[PET-OMat-S (machine-learned potential)] FeMnNi (space group I4mm, #107) (remark: not the ground state): cell volume V = 67.92 Å³, number of formula units Z = 2, volume per atom = 11.32 Å³
[SevenNet-0 (machine-learned potential)] TaSbO5 (space group I4mm): cell volume V (14 atoms) = 263.9 Å³, volume per atom = 18.85 Å³